Simulation summary

Within r2SCAN with HSE06 band edges, Zn(V) in monoclinic Zn₄V₂O₉ in P2₁ (Wyckoff position 2a (0.14, 0.17, 0.0)) is found to have a number of unpaired electrons per defect of charge +2 of 3, a number of unpaired electrons per defect of charge +1 of 0.00, a number of unpaired electrons per defect of charge 0 of 1, a number of unpaired electrons per defect of charge -2 of 1 and a number of unpaired electrons per defect of charge -3 of 0.00. Within r²SCAN, Fe5CoGe6 in P2/m is found to have a volume per atom of 14.5 Å^3/atom. trigonal Ce₂GeCl₂ in P3̄m1 was studied in r2SCAN+rVV10, where its in-plane (ab) hole effective mass equals 26 m0. Within GLLB-SC, trigonal Zn₈SeTe₇ in P3m1 (biaxially strained by -1% in the (101̄0) plane) is found to have a calculated band gap of 1.28 eV. Within DD-RSH-CAM, Ta(U) in cubic UO₃ in Pm3̄m (remark: The perfect crystal gains by a distortion that a defect or a carrier set off in another calculation, so it is probably unstable at 0 K, and these numbers are for the undistorted form) is found to have a (-/0) CTL above the VBM of 3.91 eV and a (-/0) CTL below the CBM of 0.62 eV. cubic AlVO₄ in F4̄3m (biaxially strained by +2% in the (001) plane) was studied in HSE06, where its ρ equals 1.879 g cm⁻³, its average nearest-neighbor distance equals 1.700 Å, its shortest bond length from V to its first coordination sphere equals 1.690 Å, its d_max from V to its first coordination shell equals 1.690 Å and its ε_zz (z normal to the (001) plane) equals -3.061 %. trigonal KBiNiBr₆ in P312 was studied in r2SCAN+U+rVV10 shifted to the HSE06 gap, where its refractive index extrapolated to infinite wavelength equals 2.00, its high-frequency dielectric constant equals 4.01, its index of refraction n for 589 nm light equals 2.08, its double refraction at long wavelengths equals 0.079, its birefringence at a wavelength of 589 nm equals 0.094 and its Abbe value equals 17. tetragonal Mg₂CrRh₉ in P4/mmm was studied in r²SCAN, where its Cr 3d orbital occupancy per atom equals 4.9, its occupied Cr 3d band centre relative to E_F equals -2.39 eV, its Rh 4d orbital occupancy per atom equals 8.3 and its occupied Rh 4d band centre relative to E_F equals -2.66 eV.